First-principles data

When the (211) surface of Gd2Mn2O7 [Fd-3m] is calculated with r²SCAN, the surface energy per unit area is 1.78 J/m^2. When Mn2Ni3Ge [R-3m, #166] is calculated with r2SCAN with spin–orbit coupling, the anisotropy constant K is -0.50 MJ/m³ and the MCA energy is -0.12 meV per magnetic atom. When Ir4Sb4TeS3 [R3] is calculated with LAK, the directional harmonic mean hole mass ⟨1/mh*⟩⁻¹ is 0.533 mₑ and the median energy of optical excitations is 3.835 eV. When BaMg9Zn2 [I41/amd] is calculated with r²SCAN, the shear modulus μ is 31.8 GPa, the E is 74.7 GPa, the Poisson's ratio (μ) is 0.17, the density is 2.85 g/cm³, the bulk modulus of elasticity is 38.2 GPa and the universal anisotropy index A^U is 0.01. We ran r²SCAN on SrHBr [P4/nmm, #129] and found that its average Sr Bader charge is 1.55 e, its average H Bader charge is -0.74 e and its average Br Bader charge is -0.81 e. We ran r2SCAN with spin–orbit coupling on Bi2CuScSe5 [Cmc2_1, #36] and found that its SOC-induced valence-band spin splitting is 2 meV, its α (VB spin splitting) is 0.07 eV Å, its spin-orbit-induced spin splitting in the conduction band is 42 meV and its linear spin-splitting coefficient of the conduction band is 0.74 eV Å. We ran r2SCAN+rVV10 on NaMnCl4 [C2/c] and found that its energy cost of exfoliation per unit area (ΔE_exf) is 11.4 meV/Å². When Sc2FePt [P4/mmm, #123] is calculated with r²SCAN, the C_abs/V of a small sphere in water (400–700 nm) is 23 μm²/μm³ and the C_abs/V of a small sphere in water (700–1350 nm) is 5.8 μm²/μm³. When a F substitutional on O in PdSeO4 [C2/c, #15] (Wyckoff site 8f, x = 0.18, y = 0.08, z = 0.78) is calculated with r2SCAN with HSE06 band edges (remark: further charges may be stable), the unpaired-electron count n_unp at a net charge of 0 is 1 and the unpaired-electron count n_unp at a net charge of -1 is 0.00. When a F substitutional on Se in Cd3SeS2 [Fdd2, #43] is calculated with DD-RSH-CAM, the (0/1+) thermodynamic transition level above the valence band edge is 2.41 eV and the (0/1+) thermodynamic transition level below the conduction band edge is 0.02 eV. When Cu2O2F [C2/c, #15] is calculated with r²SCAN, the minimum Cu–O interatomic distance is 1.84 Å and the minimum Cu–F interatomic distance is 1.92 Å. We ran r2SCAN+rVV10 on SnF3 [R-3, #148] and found that its volume is 15.8 Å3/atom. We ran r2SCAN+rVV10 on Rb2LaCeSe4 [P2/m, #10] and found that its ⟨V_Bader⟩(Rb) is 29.1 Å^3, its ⟨V_Bader⟩(La) is 22.4 Å^3, its ⟨V_Bader⟩(Ce) is 21.8 Å^3 and its ⟨V_Bader⟩(Se) is 41.0 Å^3. We ran r²SCAN on Ba2AgScO4 [P4/mmm, #123] and found that its ω_max is 731 cm-1, its frequency of the highest longitudinal optical (LO) mode at the Γ point is 645 cm-1, its mean vibrational frequency is 250 cm-1, its TD derived from the average phonon frequency is 479 K, its maximum phonon gap is 47 cm-1 and its ZPE is 46.4 meV atom⁻¹. We ran HSE06@PBE on Li2PbO3 [Cmc2_1, #36] and found that its calculated band gap is 2.53 eV. When HfTiSe4 [P2/m] is calculated with r2SCAN+rVV10, the shear modulus μ is 25 GPa and the E is 62 GPa. When C18H10F4N2O5Zn [P-1, #2] is calculated with r2SCAN+rVV10, the formation enthalpy is -0.49 eV per atom. When Ga2SiS [I-42d, #122] (ε = +2% along [100], all other strain components zero) is calculated with r2SCAN+D4, the lowest zone-centre optic mode frequency (negative when imaginary) is 84.01 cm-1, the average ε∞ is 10.26 and the n_avg (long-wavelength limit, mean over directions) is 3.203. When Sr2CuAg [Amm2, #38] is calculated with r²SCAN, the C_abs/V of a small sphere in water (400–700 nm) is 40 μm²/μm³ and the C_abs/V of a small sphere in water (700–1350 nm) is 7.5 μm²/μm³. We ran r²SCAN on LaMn2C2 [Fddd, #70] and found that its electron occupation of the 5d subshell per lanthanum atom is 2.2, its electron occupation of the 4f subshell per lanthanum atom is 0.2, its centre of gravity of the occupied La 4f states with respect to the Fermi energy is -2.38 eV, its electron occupation of the 3d subshell per manganese atom is 5.6, its centre of gravity of the occupied Mn 3d states with respect to the Fermi energy is -2.87 eV and its electron occupation of the 2p subshell per carbon atom is 3.4. When Tl2Zn(SeO4)2·6H2O [P21/c] is calculated with r²SCAN, the r²SCAN energy gap without spin-orbit interaction is 4.50 eV. We ran HSE12 on MnMoAl [P4/nmm] and found that its lowest zone-centre optic mode frequency (negative when imaginary) is 126.9 cm-1. When (NH4)3Ga2(PO4)3 [C2/c, #15] is calculated with r²SCAN, the calculated Eg (direct) is 5.03 eV. When BaPd4B (001) [Pnma, #62] (d_slab = 6.0 Å) is calculated with r²SCAN, the work function Φ is 2.81 eV. When a SrTiO3/LaAl0.5In0.5O3 heterostructure grown on BiGa0.75Sc0.25O3(001) is calculated with a dielectric-dependent hybrid with spin–orbit coupling, the valence band offset (SrTiO3 relative to LaAl0.5In0.5O3) is 0.349 eV, the calculated bandgap of SrTiO3 is 3.441 eV and the calculated bandgap of LaAl0.5In0.5O3 is 6.403 eV. When Co2NiCuN [P4/mmm, #123] is calculated with r2SCAN with spin–orbit coupling, the mL(Cu) with spins along the a direction is 0.004 μ_B and the mL(N) with spins along the a direction is 0.002 μ_B. We ran r2SCAN+rVV10 on Y3GaSe2 (010) [Immm, #71] (d_slab = 8.6 Å) and found that its near-Fermi-level density of states (DOS, window half-width ≈ 0.2 eV) is 0.343 states/eV per atom. When AgPu2S4 [Fd-3m, #227] is calculated with r2SCAN+rVV10, the Im ε_inter at ħω = 0.5 eV is 2.0, the Im ε_inter at ħω = 0.75 eV is 3.9, the Im ε_inter at ħω = 1 eV is 3.5, the Im ε_inter at ħω = 1.25 eV is 3.1, the Im ε_inter at ħω = 1.5 eV is 3.6 and the Im ε_inter at ħω = 2 eV is 3.7. When Ga3GeCN3 [Pm, #6] (under an applied pressure of 1.5 GPa) is calculated with PBEsol, the lowest zone-centre optic mode frequency (negative when imaginary) is 136.9 cm-1, the average ε∞ is 6.362 and the n_avg (long-wavelength limit, mean over directions) is 2.522. When Sc8Ru2Pd [Imm2, #44] is calculated with r²SCAN, the stiffness matrix element C44 is 8.3 GPa, the stiffness matrix element C55 is 21.6 GPa and the stiffness matrix element C66 is 29.1 GPa. We ran r2SCAN+rVV10 on CaMg3Bi3 [R-3, #148] and found that its Im ε_inter at ħω = 3 eV is 16 and its Im ε_inter at ħω = 5 eV is 8.7. When an O self-interstitial in 2H-YCuO2 [P6_3/mmc, #194] (defect formation energy minimized over growth conditions) is calculated with r2SCAN with HSE06 band edges (remark: further charges may be stable), the ΔEf(q = 0) with the Fermi energy at the VBM is 0.50 eV, the ΔEf(q = -1) with the Fermi energy at the VBM is 2.26 eV and the ΔEf(q = -2) with the Fermi energy at the VBM is 4.71 eV.